- Ba2SrRu3O9 (space group R-3m, rhombohedral): SevenNet-0 (machine-learned potential) volume of the conventional unit cell (hexagonal axes) 630.1 Å³, number of formula units Z 3
- MgIn2GeN4 (space group I-42m, tetragonal): r²SCAN volume of the conventional unit cell (Z = 2) 217.6 Å³